SnGeO4 in #113 was studied in G0W0@r²SCAN, before the exciton, where its theoretical QP gap Eg (G₀W₀, no e–h interaction) equals 3.55 eV.